Computed values

Crystal & Space group & Functional & Result \\
\hline
rhombohedral LaWN$_{3}$ & R3m & DFT-r2SCAN & unit cell volume (hexagonal axes, Z = 3) 195.8 Å³ \\
Zr2SeS & Imma & SOGGA & unit cell volume 292.2 Å³; number of formula units Z 4 \\